| Compound | Symmetry | Functional | Remark | Net magnetic moment [μB/formula unit] |
|---|---|---|---|---|
| Mg3CoF8 | C2/m | r2SCAN+rVV10 | another spin order may be lower | 3.0 |